Calculated properties

crystal, symmetry, case, theory, remark, result, experiment
MgCuO2, #141, -, DFT-r2SCAN, -, spacing between the uppermost valence band and the next one of like spin 0.00 eV, -
Laves phase Bi2Cs, -, -, DFT-r2SCAN, -, mass density 7.81 g/cc; E_coh per atom 2.10 eV atom⁻¹; DOS at the Fermi level 0.44 per eV per atom, -
AlPTe2Se2, #1, -, DFT-HSE06, -, θD from the mean sound velocity 172.0 K, -
VFr2Cl5F, #107, -, r²SCAN+U+rVV10, -, spacing between the uppermost valence band and the next one of like spin 0.23 eV, -
Cs2PtF6 (caesium hexafluoroplatinate(IV)), #164, -, DFT-r2SCAN, -, "u_rms,∥c(Cs, 298 K) 0.151 Å; Cs RMS displacement ⊥ c at 298 K 0.135 Å; u_rms,∥c(Pt, 298 K) 0.125 Å; Pt RMS displacement ⊥ c at 298 K 0.110 Å; u_rms,∥c(F, 298 K) 0.165 Å; F RMS displacement ⊥ c at 298 K 0.148 Å", -
LiMo6Cl13, P-1, -, r²SCAN+U, -, calculated bandgap energy 3.15 eV, -
ScAgSrSe3, #11, electrons, r²SCAN + SOC, "The undoped crystal's own electrons and holes change the coefficient by 10 μV/K or more up to 10¹⁸ per cm³ at 900 K, and the second set's often at heavier doping and lower temperature too. Those values hang on the gap, and on giving electrons and holes the same relaxation time. r2SCAN usually makes a gap too narrow. HSE06 gives these bands a gap of 1.40 eV", "S (600 K, doping 1e+18 cm⁻³) -544 μV K⁻¹; S (600 K, doping 1e+19 cm⁻³) -347 μV K⁻¹; S (600 K, doping 1e+20 cm⁻³) -162 μV K⁻¹; S (600 K, doping 1e+21 cm⁻³) -41 μV K⁻¹", -
Al5C3N, #194, carbon-on-nitrogen antisite defect, r²SCAN with HSE06 band edges, further charges may be stable, unpaired-spin count for q = 0 1; unpaired-spin count for q = -1 0.00, -
Mg2PN3, Cmc21, -1.2% uniaxial strain along [010], AM05, -, calculated Eg^dir 4.417 eV, -
melt-quenched amorphous O60Sr20Ti20, -, "hydrogen-on-oxygen substitution, average over sites, Fermi level at the valence band maximum, referenced to the H2 and O2 molecules", DFT-HSE06, this method failed its lab check; a learned potential made the glass; the carrier often lies away from the defect, "ΔHf of the defect, charge state -1 8.73 eV", -
MgB2GeN4, #121, +2.4% uniaxial strain parallel to [100], GW (G0W0 from HSE06), -, calculated bandgap energy 4.76 eV, -
Cs2(O2)Br, C2/m, -, r²SCAN+rVV10, -, spacing between the uppermost valence band and the next one of like spin 0.45 eV, -
V(CO3)2 (vanadium(IV) carbonate), #14, -, r²SCAN+U, -, bulk-to-shear modulus ratio 1.03; longitudinal wave speed cL 5.03 km s⁻¹; shear-wave speed cs 3.27 km s⁻¹; Debye velocity 3.59 km s⁻¹; Debye temperature θD 481 K; minimum lattice thermal conductivity 1.3 W m⁻¹ K⁻¹, -
stannite HgCu2GeS4, -, -, DFT-HSE06, -, calculated maximum gap around the Fermi energy 1.181 eV; calculated occupied-unoccupied gap 1.181 eV, "HgCu2GeS4 (high-temperature orthorhombic, Pmn21): band gap = 1.6 eV"
CaSeO3 (calcium selenite), #14, -, r²SCAN shifted to the HSE06 gap, -, long-wavelength refractive index 1.83; electronic part of the relative permittivity (εel) 3.35; optical constant n at 589 nm 1.86; long-wavelength birefringence 0.147; refractive-index anisotropy at 589 nm 0.156; V-number 42, -
alpha″-Fe8N, -, "(101) slab, 8.3 Å thick layer", DFT-PBEsol, -, surface formation energy 2.78 J/m2, -
Ga2Rh5Si, #55, -, DFT-r2SCAN, -, cell volume per atom 13.4 Å3/atom, -
Cs3(B12H12)I, R-3m, -, DFT-r2SCAN, -, incompressibility 13 GPa, -
Be4ScC2N, #11, -, DFT-r2SCAN, -, formation energy from the elements -0.71 eV atom⁻¹, -
Ga6Mn6Zr, #44, -, DFT-r2SCAN, -, largest sphere-integrated spin magnetic moment 3.26 μB; ΔE (lowest non-altermagnetic order minus lowest altermagnetic order) -53 meV per magnetic atom, -
Ni2La2Ca, #127, -, DFT-r2SCAN, -, DOS at the Fermi level 0.90 per eV per atom, -
MnFeHfSi2, I-4m2, -, DFT-r2SCAN, doubtful: it includes the strain energy of another functional's geometry, formation energy from the elements -0.51 eV atom⁻¹, -
Y2Co17, R-3m, -, DFT-r2SCAN, -, formation energy from the elements -0.07 eV atom⁻¹, -
AuAgLi2I4, #121, -, r²SCAN+rVV10, -, Ag 4d PDOS per atom integrated over occupied states 9.9; band center ε_4d − E_VBM of occupied Ag states -2.96 eV; Au 5d PDOS per atom integrated over occupied states 9.8; band center ε_5d − E_VBM of occupied Au states -2.38 eV; I 5p PDOS per atom integrated over occupied states 5.5; band center ε_5p − E_VBM of occupied I states -2.42 eV, -